Computed values

At the r²SCAN level, Mg3Sn (space group Pm-3m) shows an elastic shear modulus of 28 GPa and a Young's modulus E of 71 GPa.
According to r²SCAN, NASICON-type SrTi4(PO4)6 has an elastic shear modulus of 55.2 GPa, a Young's modulus E of 130 GPa, a Poisson's coefficient ν of 0.18, a ρ_calc of 3.11 g/cm^3, a bulk modulus under hydrostatic loading of 62.7 GPa and an AU of 0.70.
At the r²SCAN level, Mg3Ag4Ga (space group I4/mmm) shows an elastic shear modulus of 30.3 GPa, a Young's modulus E of 80.4 GPa, a Poisson's coefficient ν of 0.33, a ρ_calc of 6.81 g/cm^3, a bulk modulus under hydrostatic loading of 76.9 GPa and an AU of 3.2.
At the r²SCAN+U level, ZnV3O7 (space group P-1) shows an elastic shear modulus of 37.2 GPa, a Young's modulus E of 97.8 GPa, a Poisson's coefficient ν of 0.31, a ρ_calc of 4.41 g/cm^3, a bulk modulus under hydrostatic loading of 73.8 GPa and an AU of 4.8.
At the r²SCAN level, ZrTaNb4 (space group C2/m) shows an elastic shear modulus of 24.7 GPa, a Young's modulus E of 70.3 GPa, a Poisson's coefficient ν of 0.42, a ρ_calc of 9.50 g/cm^3, a bulk modulus under hydrostatic loading of 155 GPa and an AU of 2.7.
At the r²SCAN+U level, CrSn2O5 (space group P-1) shows an elastic shear modulus of 53.8 GPa, a Young's modulus E of 145 GPa, a Poisson's coefficient ν of 0.35, a ρ_calc of 6.22 g/cm^3, a bulk modulus under hydrostatic loading of 152 GPa and an AU of 1.4.
According to r²SCAN+rVV10, C12H8MnN2Se3Sn (space group P-1) has an elastic shear modulus of 5.1 GPa, a Young's modulus E of 13.4 GPa, a Poisson's coefficient ν of 0.31, a ρ_calc of 2.58 g/cm^3, a bulk modulus under hydrostatic loading of 11.3 GPa and an AU of 3.7.
According to r²SCAN+U, thortveitite-type Cu2As2O7 has an elastic shear modulus of 37 GPa and a Young's modulus E of 99 GPa.
According to r²SCAN+rVV10, SnIrS4 (space group P2/m) has an elastic shear modulus of 22.8 GPa, a Young's modulus E of 60.0 GPa, a Poisson's coefficient ν of 0.32, a ρ_calc of 5.97 g/cm^3, a bulk modulus under hydrostatic loading of 45.8 GPa and an AU of 7.7.
According to r²SCAN+U, MgCoZr(PO4)3 (space group R3c) has an elastic shear modulus of 42 GPa and a Young's modulus E of 111 GPa.
At the r²SCAN level, FePd5Te (space group P4/mmm) shows an elastic shear modulus of 49.4 GPa, a Young's modulus E of 133 GPa, a Poisson's coefficient ν of 0.35, a ρ_calc of 10.2 g/cm^3, a bulk modulus under hydrostatic loading of 145 GPa and an AU of 0.67.
According to r²SCAN, Ho4RhIn (space group F-43m) has an elastic shear modulus of 34.9 GPa, a Young's modulus E of 89.4 GPa, a Poisson's coefficient ν of 0.28, a ρ_calc of 9.45 g/cm^3, a bulk modulus under hydrostatic loading of 68.4 GPa and an AU of 0.00.
At the r²SCAN+rVV10 level, GaAl4Sb5 (space group Imm2) shows an elastic shear modulus of 33 GPa and a Young's modulus E of 82 GPa.
At the r²SCAN level, IrCu48Sn15 (space group Fmm2) shows an elastic shear modulus of 43 GPa and a Young's modulus E of 116 GPa.
According to r²SCAN, Cu3RuO6 (space group R-3) has an elastic shear modulus of 70.5 GPa, a Young's modulus E of 186 GPa, a Poisson's coefficient ν of 0.32, a ρ_calc of 6.40 g/cm^3, a bulk modulus under hydrostatic loading of 172 GPa and an AU of 0.11.
At the r²SCAN level, CrMnIrGa (space group F-43m) shows an elastic shear modulus of 75.8 GPa, a Young's modulus E of 198 GPa, a Poisson's coefficient ν of 0.30, a ρ_calc of 11.1 g/cm^3, a bulk modulus under hydrostatic loading of 166 GPa and an AU of 2.7.